Calculations on Pt6Cu5As (Immm) with r²SCAN yield a K0 of 207 GPa.

Calculations on the crystalline Ti3Mo–Al2O3 interface, with 2 O/nm² at the interface with r2SCAN with HSE06 band edges (remark: a learned potential made the glass; doubtful) yield a Schottky barrier Φp of 4.531 eV.

With r²SCAN, we obtain for Cu incorporated on the Mn sublattice (5-fold site) in Mn4N3 (#139) (1 in 20) a ΔE_sub of 1.9 eV.

Calculations on C8H9NTe (#2) with r2SCAN+D3(BJ) yield a calculated lowest direct band-gap energy E_dir of 1.831 eV.

Calculations on LaS2H2Br (#11) with r2SCAN shifted to the HSE06 gap yield a direct absorption edge (α = 1 μm⁻¹) of 4.08 eV, a calculated excess of the optical onset over the energy gap of 0.40 eV, a direct absorption edge (α = 10 μm⁻¹) of 4.30 eV, an α_direct at λ = 589 nm of 0.00 per μm and an ideal PCE at 0.5 μm absorber thickness (direct transitions only) of 0.0 %.

With GGA-PBEsol, we obtain for LiRhF4 (Cmmm) (+1.2% uniaxial strain along [010]) a wavenumber of the lowest-lying optical phonon at the Brillouin zone centre (negative if imaginary) of 61.24 cm^-1.

With r²SCAN, we obtain for AlSc4N3 (#194) (remark: metallic, and in good metals electrons carry most of the heat) a K/G of 1.32, a longitudinal sound velocity vL of 8.87 km s⁻¹, a transverse elastic wave velocity vt of 5.45 km s⁻¹, a mean sound velocity vm of 6.01 km s⁻¹, a T_Debye of 747 K and a κ_min of 1.9 W/(m·K).

With r²SCAN, we obtain for IrRh2 (#71) a ΔEf of 0.0 eV per atom.